DFT results

Calculations on Yb2Pd3AuSi4 (P-4m2) with r2SCAN yield a reflectance (450 nm) of 43 %, a reflectance (550 nm) of 53 %, a reflectance (633 nm) of 60 % and a reflectance (650 nm) of 60 %.

With r2SCAN, we obtain for GdPdZn2Al (Imm2) a lowest optical phonon at the zone centre (negative if imaginary) of 83.91 cm⁻¹.

With r2SCAN+rVV10, we obtain for YZrSb (P4/nmm, No. 129) a site moments (Y) of 0.14 μB and a site moments (Zr) of 0.12 μB.

With SevenNet-l3i5 (machine-learned potential), we obtain for Lu6TeO12 (R-3, No. 148) a lowest optical phonon at the zone centre (negative if imaginary) of 84.32 cm⁻¹.